According to r2SCAN, Er$_2$O$_2$S (erbium oxysulphide) [#164] has a volume of the conventional unit cell (Z = 1) of 79.00 Å³.

According to r2SCAN, Y$_3$N [#164] has a volume of the conventional unit cell of 1133 Å³ and a number of atoms in the cell of 48.

At the rigid-ion Morse (force field) level, Zr$_3$SnO$_8$ [#221] shows a volume of the conventional unit cell of 131.7 Å³ and a number of formula units Z of 1.

According to r²SCAN+D4, TaMoTe$_4$ [#31] has a volume of the conventional unit cell (12 atoms) of 315.0 Å³.

According to HSE06, Bi12SiO20 [I23] has a volume of the conventional unit cell of 1051 Å³ and a number of formula units Z of 2.

According to r2SCAN, Y$_3$Ga$_4$Ge$_2$ [#12] has a volume of the conventional unit cell (18 atoms) of 373.7 Å³ and a volume per atom of 20.76 Å³.

According to MACE-MPA-0 (machine-learned potential), Pb4Al2TaNbO12 [I4/mmm] has a volume of the conventional unit cell of 510.3 Å³ and a number of atoms in the cell of 40.

At the r2SCAN level, TiCo$_4$Ga [#216] shows a volume of the conventional unit cell of 296.2 Å³ and a number of formula units Z of 4.

According to r2SCAN, Ti$_5$Ta$_2$Mo$_5$ [#12] has a volume of the conventional unit cell (Z = 2) of 392.9 Å³.

At the r2SCAN level, PtGeSi [#14] shows a volume of the conventional unit cell (12 atoms) of 211.8 Å³.

According to r²SCAN+D3(BJ), YFBr$_2$ [#194] has a volume of the conventional unit cell (8 atoms) of 190.6 Å³.

According to SevenNet-l3i5 (machine-learned potential), ZnGePSb [I212121] has a volume of the conventional unit cell (16 atoms) of 391.9 Å³.

According to WC, AgNa$_7$O$_4$ [#166] has a volume of the conventional unit cell (hexagonal axes, 36 atoms) of 723.0 Å³.

At the r2SCAN level, Mn$_3$CSb [#166] shows a volume of the conventional unit cell (hexagonal axes, Z = 3) of 208.0 Å³.

According to PBE, BaSrTi$_2$O$_6$ (BST 50/50) [#225] has a volume of the conventional unit cell (40 atoms) of 507.9 Å³.

According to PBEsol, FeTl$_3$ [#136] has a volume of the conventional unit cell of 372.1 Å³ and a number of formula units Z of 4.

At the r2SCAN level, Sr$_2$Ni$_9$Ga [#65] shows a volume of the conventional unit cell of 345.6 Å³, a number of atoms in the cell of 24 and a volume per atom of 14.40 Å³.

At the r²SCAN+U level, BaCu$_{30}$O$_{16}$ [#21] shows a volume of the conventional unit cell of 1274 Å³, a number of atoms in the cell of 94 and a volume per atom of 13.55 Å³.

At the PET-OMAD-S (machine-learned potential) level, K$_2$HgGeSe$_4$ [#121] shows a volume of the conventional unit cell of 429.9 Å³, a number of atoms in the cell of 16 and a volume per atom of 26.87 Å³.

According to WC, t-tellurium has a volume of the conventional unit cell (3 atoms) of 95.73 Å³ and a volume per atom of 31.91 Å³.

At the vdW-DF3-opt1 level, SnSi$_4$C [#44] shows a volume of the conventional unit cell (12 atoms) of 223.3 Å³.

According to Buckingham (force field), TiO$_2$ (titanium(IV) oxide) [#180] has a volume of the conventional unit cell (9 atoms) of 192.6 Å³.

According to MACE-MPA-0 (machine-learned potential), Ag$_3$Cu$_2$ [#129] has a volume of the conventional unit cell of 156.6 Å³ and a number of atoms in the cell of 10.

According to r²SCAN+D4, C$_4$H$_2$O$_2$SCl$_2$ [#15] has a volume of the conventional unit cell (Z = 4) of 659.6 Å³.